First-principles data

formula & method & remark & result \\
\hline
Pnma germanium monosulfide (001) grown on Pm-3m thallium chloride (100) & r²SCAN+rVV10 with HSE06 band edges & - & valence offset (film less substrate) 0.44 eV \\
I4/mmm Ba2ZnN2(110) on F-43m SiC(110) & r²SCAN+rVV10 with HSE06 band edges & - & valence offset (film less substrate) 0.59 eV; conduction offset (film less substrate) -0.45 eV \\
P41212 silica(100) grown on F-43m zinc telluride (110) & r²SCAN+rVV10 with HSE06 band edges & - & valence offset (film less substrate) -3.14 eV; conduction offset (film less substrate) 2.38 eV \\
Fd-3m lanthanum hafnate (110) grown on P21/c tricalcium tungstate (010) & r²SCAN+rVV10 with HSE06 band edges & - & valence offset (film less substrate) 0.33 eV; conduction offset (film less substrate) 1.61 eV \\
F-43m gallium arsenide (100) grown on P-4m2 Ga2AsP(001) [zincblende (100)], lattice match 4 & hybrid DFT (HSE06) & not checked against measurements & valence offset (film less substrate) 0.19 eV; conduction offset (film less substrate) -0.24 eV \\
Pm-3m KNiF3(100) on F-43m AlP(100) & r²SCAN+rVV10 with HSE06 band edges & - & valence offset (film less substrate) -1.88 eV; conduction offset (film less substrate) 2.10 eV \\
Pnnm tetraindium triselenide (100) grown on Pm-3m strontium titanate (100) & r²SCAN+rVV10 with HSE06 band edges & - & valence offset (film less substrate) 2.08 eV; conduction offset (film less substrate) -0.63 eV \\
I4mm Pb2ZrTiO6(110) [perovskite (100)] on F-43m BN(100) & r²SCAN+rVV10 with HSE06 band edges & - & valence offset (film less substrate) -1.04 eV; conduction offset (film less substrate) -3.37 eV \\
P21/c LaTaO4(001) on Pnnm OsAs2(010) & r²SCAN+rVV10 with HSE06 band edges & - & valence offset (film less substrate) -2.76 eV; conduction offset (film less substrate) 0.98 eV \\
Pm-3m Ca3SnO(110) grown on Pnna bismuth niobate (110) & r²SCAN+rVV10 with HSE06 band edges & - & valence offset (film less substrate) 3.21 eV \\
Fm-3m NaCl(110) on Ia-3 Gd2O3(110) & r²SCAN+rVV10 with HSE06 band edges & 4f levels left out & valence offset (film less substrate) -0.296 eV; conduction offset (film less substrate) 0.998 eV \\
P63/mmc molybdenum disulfide (0001) grown on Fm-3m potassium hexafluorosilicate (111) & r²SCAN+rVV10 with HSE06 band edges & - & valence offset (film less substrate) 3.96 eV; conduction offset (film less substrate) -4.80 eV \\
F-43m cadmium selenide (110) grown on P63/mmc molybdenum ditelluride (0001) & r²SCAN+rVV10 with HSE06 band edges & - & valence offset (film less substrate) -0.786 eV; conduction offset (film less substrate) -0.604 eV \\
P3121 beryllium fluoride (10-10) grown on Pna21 beryllium silicon nitride (010) & r²SCAN+rVV10 with HSE06 band edges & - & valence offset (film less substrate) -4.29 eV; conduction offset (film less substrate) 0.275 eV \\
F-43m indium phosphide (110) grown on I-42d zinc tin arsenide (110) & r²SCAN+rVV10 & not checked against measurements & valence offset (film less substrate) -0.48 eV; conduction offset (film less substrate) 0.29 eV \\
Pnma lanthanum lutetium oxide (100) grown on F-43m indium phosphide (110) & r²SCAN+rVV10 with HSE06 band edges & - & valence offset (film less substrate) -2.15 eV; conduction offset (film less substrate) 3.03 eV \\